When Ti<sub>3</sub>VSi<sub>2</sub>Ge<sub>2</sub> in Pmmm is calculated with DFT-LDA, the density of electronic states g(E) within roughly 0.2 eV on either side of the Fermi level is 0.680 states/eV per atom. We ran BEEF-vdW on the (10-10) surface of Ca2MgAg3 in P-3m1 (8.7 Å film) (remark: doubtful) and found that its density of electronic states g(E) within roughly 0.2 eV on either side of the Fermi level is 0.585 states/eV per atom. When Fe<sub>2</sub>MnTi<sub>3</sub> in P4/mmm is calculated with AM05 (remark: doubtful), the density of electronic states g(E) within roughly 0.2 eV on either side of the Fermi level is 0.602 states/eV per atom and the largest local magnetic moment (spin contribution) is 0.446 μ_B. When a slab model of the (0001) surface of Rh<sub>2</sub>Sc<sub>3</sub> (about 11 Å thick, with Hf for the outermost Sc) is calculated with r2SCAN meta-GGA, the density of electronic states g(E) within roughly 0.2 eV on either side of the Fermi level is 0.721 states/eV per atom. We ran GGA-PBEsol on Ta<sub>2</sub>Hf in P6/mmm and found that its density of electronic states g(E) within roughly 0.2 eV on either side of the Fermi level is 1.290 states/eV per atom, its average v<sub>F</sub> is 3.288 10⁵ m/s, its intraband plasma frequency ω<sub>p</sub> (isotropic average) is 5.554 eV, its Drude plasma frequency for light polarized in the basal plane is 5.784 eV, its Drude plasma energy ħω_p along the c axis is 5.063 eV and its (ρλ)_avg over directions is 7.334 10⁻¹⁶ Ω m². We ran GGA-PBEsol on ScMo5 in Cmmm and found that its density of electronic states g(E) within roughly 0.2 eV on either side of the Fermi level is 0.592 states/eV per atom, its VRH shear modulus G is 98.79 GPa, its Hill-averaged Young's modulus is 257.8 GPa, its intraband plasma frequency ω<sub>p</sub> (isotropic average) is 5.863 eV, its (ρλ)_avg over directions is 9.309 10⁻¹⁶ Ω m² and its Poisson's ratio (Voigt–Reuss–Hill average) is 0.304. When Heusler GaCo<sub>2</sub>Nb is calculated with HSE06 hybrid DFT, the density of electronic states g(E) within roughly 0.2 eV on either side of the Fermi level is 0.234 states/eV per atom, the spin polarization P close to the Fermi level is 1.60 % and the largest local magnetic moment (spin contribution) is 1.398 μ_B. When CuPdV<sub>2</sub> in P4/mmm is calculated with HSE06 hybrid DFT, the density of electronic states g(E) within roughly 0.2 eV on either side of the Fermi level is 0.597 states/eV per atom, the average v<sub>F</sub> is 4.281 10⁵ m/s, the VRH shear modulus G is 73.99 GPa, the Hill-averaged Young's modulus is 197.4 GPa, the elastic modulus C<sub>11</sub> is 250.1 GPa and the elastic modulus C<sub>12</sub> is 218.7 GPa.